Calculated properties

[DFT (r2SCAN)] tetragonal ScHf₃Ni₁₂ [No. 123]: plasma frequency = 3.01 eV, v_F,rms = 4.17 ×10⁵ m/s, product of resistivity and mean free path = 32.8 ×10⁻¹⁶ Ω m², lowest free-carrier plasma energy = 2.78 eV, plasma frequency along the direction where it is highest = 3.13 eV, best-axis ρλ = 30.6 ×10⁻¹⁶ Ω m²
[DFT (r2SCAN)] hexagonal Ta₇Ru₆B₈ [No. 175]: plasma frequency = 2.38 eV, v_F,rms = 2.35 ×10⁵ m/s, product of resistivity and mean free path = 24.4 ×10⁻¹⁶ Ω m², lowest free-carrier plasma energy = 1.66 eV, plasma frequency along the direction where it is highest = 3.40 eV, best-axis ρλ = 13.6 ×10⁻¹⁶ Ω m²